Computed values

SrMn(PO4)2 (space group P-3), T/K = 300 / r2SCAN+U / frequency below which heat is carried (50%): 120 cm-1 / frequency below which heat is carried (90%): 436 cm-1
BN (boron nitride) (space group F-43m), H–H defect pair (H_{i}–H_{i}) / HSE06 / metastable transition level above valence band (+2/+1): 2.95 eV / metastable transition level below conduction band (+2/+1): 2.84 eV / metastable transition level above valence band (+1/0): 0.93 eV / metastable transition level below conduction band (+1/0): 4.87 eV
Sc6IrPd5 (space group Cmmm) / r2SCAN / resistivity times mean free path along worst axis: 10.7 ×10⁻¹⁶ Ω m²
Ba2P7Br (space group P2_1/m) / r2SCAN with spin–orbit coupling / undoped carriers of each sign (900 K): 4.6e+15 per cm³
Ba2PtAg2 (space group C2/m) / r2SCAN / states at the Fermi level per eV per atom of its element (Ba 5d): 0.53 / states at the Fermi level per eV per atom of its element (Pt 5d): 0.16 / states at the Fermi level per eV per atom of its element (Ag 4d): 0.029
CaSiN2 (calcium silicon nitride) (space group I-42d) / PBEsol / lowest optical phonon at the zone centre (negative if imaginary): 157.4 cm⁻¹ / mean electronic relative permittivity: 5.074 / long-wavelength refractive index (mean over directions): 2.253 / birefringence (extraordinary less ordinary index): -0.034
Li5IrO4 (space group C2/m) / r2SCAN / cohesive energy with spin-orbit coupling: 4.29 eV/atom
CaGeTe2 (space group R-3m) / r2SCAN+rVV10 / calculated band gap: 1.75 eV